Computed values

According to r2SCAN+rVV10, CaYInBr6 (P-31c) has a ΔE(VB1–VB2) of 0.41 eV. At the r2SCAN meta-GGA level, IrRuCu2Al4 (Cmm2) shows a room-temperature resistivity of 20.6 μΩ-cm. At the r2SCAN with HSE06 band edges level, a Ce atom occupying a Sr lattice site (Ce(Sr)) in SrHfO3 (Pnma) (optimal growth conditions for forming the defect) (remark: further charges may be stable) shows an E_f(q = +2, EF = E_VBM) of -6.84 eV, an E_f(q = +1, EF = E_VBM) of -4.51 eV and an E_f(q = 0, EF = E_VBM) of 0.84 eV. At the GLLB-SC level, Al2TiO5 (Pnnm) shows a computed minimum vertical band gap of 6.402 eV. According to r2SCAN meta-GGA, SrLaAuZn (P4mm) has an absorption cross section per particle volume (C_abs/V) for a small sphere immersed in water, 400 to 700 nm of 35 μm²/μm³ and an absorption cross section per particle volume (C_abs/V) for a small sphere immersed in water, 700 to 1350 nm of 5.9 μm²/μm³. According to r2SCAN+U, K2CoO3 (Cmcm) has an electron effective mass along c of 0.93 m₀ and an electron effective mass along the a axis of 30 m₀. According to N12, an ultrathin sheet of ordered In0.875Ga0.125Se (Cm) (layer number N = 1) (remark: doubtful: it includes the strain energy of another functional's geometry) has an E_f of -0.46 eV per atom. According to r2SCAN+rVV10, Rb2SrUSe4 (P2/m) has an E_above_hull of 0.0 meV atom⁻¹, a cohesive energy (E_coh) of 4.34 eV per atom, a ρ_calc of 5.17 g/cc and a ΔEf with SOC of -1.784 eV per atom.